Simulation summary

With r2SCAN+rVV10, we obtain for K3Tl4InBr8 in R-3m an occupied In 5s band center relative to the valence band maximum of -2.80 eV, a number of 5p electrons per indium atom in filled states of 0.9, a number of 4p electrons per bromine atom in filled states of 5.5 and an occupied Br 4p band center relative to the valence band maximum of -2.66 eV.

Calculations on La2ICl5 in Pm with r2SCAN+rVV10 yield an occupied Cl 3p band center relative to the valence band maximum of -2.19 eV.

With r2SCAN+rVV10, we obtain for chalcopyrite AgAlTe$_{2}$ an occupied Te 5p band center relative to the valence band maximum of -2.67 eV.

With r2SCAN+rVV10, we obtain for BaLaCuSe$_{2}$S in Cmcm, #63 an occupied Cu 3d band center relative to the valence band maximum of -1.56 eV, a number of 4p electrons per selenium atom in filled states of 5.0, an occupied Se 4p band center relative to the valence band maximum of -2.08 eV, a number of 3p electrons per sulfur atom in filled states of 5.0 and an occupied S 3p band center relative to the valence band maximum of -2.93 eV.

With r2SCAN+rVV10, we obtain for Ba$_{2}$ZnPuS$_{5}$ in Cmc2$_{1}$, #36 an occupied Pu 5f band center relative to the valence band maximum of -1.22 eV, a number of 3p electrons per sulfur atom in filled states of 5.0 and an occupied S 3p band center relative to the valence band maximum of -1.78 eV.

Calculations on AgBi2S3Cl in P21/m with DFT-r2SCAN yield an occupied S 3p band center relative to the valence band maximum of -2.67 eV, a number of 3p electrons per chlorine atom in filled states of 5.5 and an occupied Cl 3p band center relative to the valence band maximum of -3.03 eV.

Calculations on Tl$_{2}$BaGeBr$_{6}$ in P2$_{1}$/c, #14 with r2SCAN+rVV10 yield an occupied Ge 4s band center relative to the valence band maximum of -5.84 eV, a number of 4p electrons per germanium atom in filled states of 1.6, a number of 4p electrons per bromine atom in filled states of 5.5 and an occupied Br 4p band center relative to the valence band maximum of -1.79 eV.

Calculations on Ba$_{4}$CeS$_{6}$ in R$\bar{3}$c, #167 with r2SCAN+rVV10 yield an occupied S 3p band center relative to the valence band maximum of -1.15 eV.

Calculations on Si$_{2}$C$_{3}$H$_{6}$Cl$_{4}$ in P$\bar{1}$, #2 with r2SCAN+rVV10 yield an occupied Cl 3p band center relative to the valence band maximum of -2.29 eV.

Calculations on Cs$_{2}$Mg$_{2}$InCl$_{7}$ in I4/mmm, #139 with r2SCAN+rVV10 yield an occupied Cl 3p band center relative to the valence band maximum of -2.02 eV.

With r2SCAN+rVV10, we obtain for Rb$_{2}$LiPbCl$_{5}$ in Cmc2$_{1}$, #36 an occupied Cl 3p band center relative to the valence band maximum of -1.36 eV.

Calculations on Ra$_{2}$Cu$_{2}$PaSe$_{5}$ in C2/m, #12 with r2SCAN+rVV10 yield an occupied Se 4p band center relative to the valence band maximum of -3.91 eV.